DFT results

MS-PBEl gives PdCo$_{2}$InSb (space group No. 156) a volume of the unit cell (5 atoms) of 80.40 Å³ and a volume per atom of 16.08 Å³.